Calculated properties

non-crystalline Sn0.63In0.19Al0.18O1.81 by r2SCAN with HSE06's shift (remark: a learned potential made the glass) => n(633 nm) 2.025
non-crystalline InZnOx (In:Zn = 69:31) by r2SCAN with HSE06's shift (remark: a learned potential made the glass) => n(633 nm) 2.160
amorphous Si64C17N11O8 at 2.235 g/cm³ by r2SCAN with HSE06's shift (remark: a learned potential made the glass; this method failed a lab check: refractive index) => n(633 nm) 3.105
non-crystalline Zn0.53Sn0.3Si0.17O1.47 by r2SCAN with HSE06's shift (remark: a learned potential made the glass) => n(633 nm) 1.930
non-crystalline Ga0.46Zn0.32Mg0.22O1.23 by r2SCAN with HSE06's shift (remark: a learned potential made the glass) => n(633 nm) 1.873
non-crystalline Si0.77Al0.16Ti0.07Ox by r2SCAN with HSE06's shift (remark: a learned potential made the glass) => n(633 nm) 1.503
amorphous C51Si49 at 2.469 g/cm³ by r2SCAN with HSE06's shift (remark: a learned potential made the glass; this method failed a lab check: refractive index) => n(633 nm) 2.784
non-crystalline Sn0.61Zn0.24Ga0.15O1.69 by r2SCAN with HSE06's shift (remark: a learned potential made the glass) => n(633 nm) 2.050
non-crystalline Zn0.77Sn0.13Al0.1Ox by r2SCAN with HSE06's shift (remark: a learned potential made the glass) => n(633 nm) 2.013
non-crystalline Zn0.75Sn0.16Zr0.09O1.25 by r2SCAN with HSE06's shift (remark: a learned potential made the glass) => n(633 nm) 2.075
non-crystalline Ga0.65Zn0.35O1.33 by r2SCAN with HSE06's shift (remark: a learned potential made the glass) => n(633 nm) 1.928
non-crystalline InZnSnOx (In:Zn:Sn = 39:32:29) by r2SCAN with HSE06's shift (remark: a learned potential made the glass) => n(633 nm) 2.093